We ran r²SCAN on La2YGa2Al3O12 (space group I41/acd) (temperature: 300) and found that its highest principal lattice thermal conductivity (LTC) at 300 K from an r2SCAN phonon BTE calculation is 7.51 W m⁻¹ K⁻¹, its mean κ_lat at 300 K with no phonon–isotope scattering (r2SCAN phonon BTE) is 6.91 W m⁻¹ K⁻¹, its fractional four-phonon contribution to the inverse lifetime of heat-carrying phonons at 300 K from Boltzmann transport theory at the r2SCAN level is 3.6 %, its phonon mean free path at 50% cumulative lattice thermal conductivity at 300 K (BTE, r2SCAN) is 164.7 nm, its κ_L along a at 300 K (BTE, r2SCAN) is 6.61 W m⁻¹ K⁻¹ and its r2SCAN lattice thermal conductivity κ_L in the b direction at 300 K from the phonon Boltzmann equation is 6.61 W m⁻¹ K⁻¹.